Computed values

r²SCAN run on Li3Mg2NpS6 (C2/m) finished: unit cell volume (24 atoms) = 440.4 Å³